{"formula": "alpha-quartz GeO2", "case": "(F_O–V_Ge) defect complex", "xc": "DFT-HSE06", "remark": "F_O–v_Ge(-3) may not be converged; F_O–v_Ge can rearrange into a lower defect; shallow levels aren't counted", "q_min (most negative stable charge) [e]": -3}
{"formula": "C26H32N4O8Zn", "sg": "P-1", "case": "electrons as charge carriers", "xc": "HSE06+SOC", "thermopower at 900 K for a doping level of 1e+18 cm⁻³ [uV/K]": -750, "thermopower at 900 K for a doping level of 1e+19 cm⁻³ [uV/K]": -551, "thermopower at 900 K for a doping level of 1e+20 cm⁻³ [uV/K]": -352, "thermopower at 900 K for a doping level of 1e+21 cm⁻³ [uV/K]": -146}
{"formula": "Fe4GeO8", "sg": "C2/m", "xc": "r2SCAN+U", "total magnetic moment per atom [μB/atom]": 0.00}
{"formula": "Sc6Fe2Zn", "sg": "Immm", "xc": "DFT-r2SCAN", "mean-field estimate of the ordering temperature [K]": 935, "Curie–Weiss θ [K]": 927, "bandwidth of spin-wave excitations [meV]": 399}
{"formula": "monolayer GaSe on HfN(100)", "xc": "r2SCAN+rVV10 with HSE06 band edges", "remark": "the sheet didn't stay whole; this method failed a lab check: a barrier's change between two contacts, against spectra", "E_c − E_F at the interface [eV]": 0.911, "E_F − E_v at the interface [eV]": 2.08}
{"formula": "Rb2Se2", "sg": "P-62m", "case": "V_Rb center, Wyckoff position 3g (0.65, 0, 0.5)", "xc": "r2SCAN+rVV10 with HSE06 band edges", "remark": "further charges may be stable", "(0/-1) acceptor level above the valence band [eV]": 1.19, "(0/-1) acceptor level below the conduction band [eV]": 0.68}
{"formula": "TaPd6Ag", "sg": "P4/mmm", "xc": "DFT-r2SCAN", "reflectivity for light of wavelength 450 nm [%]": 63, "reflectivity for light of wavelength 550 nm [%]": 65, "reflectivity for light of wavelength 633 nm [%]": 65, "reflectivity for light of wavelength 650 nm [%]": 63}
{"formula": "β-Al0.5Ga1.5O3/β-Al0.75In0.5Ga0.75O3 on β-Ga2O3(−201)", "xc": "a dielectric-dependent hybrid+SOC", "CBO (second layer − the first layer) [eV]": -0.129, "calculated bandgap of the first layer [eV]": 5.409, "calculated bandgap of the second layer [eV]": 4.969}
{"formula": "ZrPt6Ag", "sg": "Cmmm", "case": "Cmmm order", "xc": "DFT-PBEsol", "cell volume per atom [Å^3/atom]": 15.6}
{"formula": "delafossite AgAlO2", "sg": "R-3m", "case": "p-type transport", "xc": "PBEsol on HSE06 bands", "remark": "The mobility isn't shown to be converged with the carriers' mesh of wavevectors; The power factor isn't converged with the carriers' mesh of wavevectors", "drift mobility along the a axis at room temperature [cm²/(V s)]": 26, "c-axis drift mobility (300 K) [cm²/(V s)]": 24}
{"formula": "Ba5PtSe4", "sg": "I4/mmm", "xc": "r2SCAN+SOC", "remark": "The undoped crystal's own electrons and holes change the coefficient by 10 μV/K or more up to 10¹⁸ per cm³ at 900 K, and the second set's often at heavier doping and lower temperature too. Those values hang on the gap, and on giving electrons and holes the same relaxation time. r2SCAN usually makes a gap too narrow", "intrinsic σ/τ along the a axis at 900 K [×10¹⁸ per Ω m s]": 0.0042}
{"formula": "WPt2Cu", "sg": "Pmmm", "case": "at the lattice parameters of WRh2Cu", "xc": "DFT-PBEsol", "DOS within ~0.2 eV of E_F [states/eV per atom]": 0.739, "mean magnitude of the group velocity on the Fermi surface [10⁵ m/s]": 3.999, "polarization-averaged intraband plasma energy [eV]": 5.728, "ρ × λ (directional average) [10⁻¹⁶ Ω m²]": 8.209}
{"formula": "TmZnGa", "sg": "P6_3/mmc", "xc": "DFT-r2SCAN", "g(E_F) [per eV per atom]": 0.37}
{"formula": "Cs2Cu(CO3)2", "sg": "C2/m", "xc": "DFT-r2SCAN", "ΔE_hull [meV atom⁻¹]": 7, "atomisation energy per atom [eV/atom]": 5.00, "volumetric mass density [g cm⁻³]": 3.89}
{"formula": "As2Te5", "sg": "C2/m", "xc": "TM", "DOS within ~0.2 eV of E_F [states/eV per atom]": 0.111}
{"formula": "NiFeO3", "sg": "R3", "xc": "r2SCAN+U", "B_0 [GPa]": 188}